At the WC level, Pb$_5$HgS$_3$Te$_3$ (space group P3m1, #156) shows a unit cell volume of 339.1 Å³ and a number of atoms in the cell of 12. According to HSE06 hybrid DFT, WCo$_3$Si$_4$ (space group R3, #146) has a unit cell volume (hexagonal axes, 24 atoms) of 282.5 Å³. At the PET-OMAD-S (machine-learned potential) level, lead metaniobate (space group R3, #146) shows a unit cell volume (hexagonal axes) of 1100 Å³ and a number of formula units Z of 9. According to r2SCAN meta-GGA, U$_2$TcN$_2$ (space group I4/mmm, #139) has a unit cell volume of 147.9 Å³ and a number of atoms in the cell of 10. According to PBE+D3, In$_8$Al$_4$P$_{10}$SbAs (space group Cm, #8) has a unit cell volume of 1199 Å³ and a number of formula units Z of 2. According to DFT (PBEsol), Sr2PbO4 (space group Cmce) has a unit cell volume of 447.5 Å³ and a number of formula units Z of 4. According to PET-OMat-S+D3(BJ) (machine-learned potential), Mg3Zn3S2Se4 (space group P3m1) has a unit cell volume of 276.7 Å³ and a number of atoms in the cell of 12. At the CHGNet 0.3.0 (machine-learned potential) level, rutile titania shows a unit cell volume (Z = 2) of 64.16 Å³.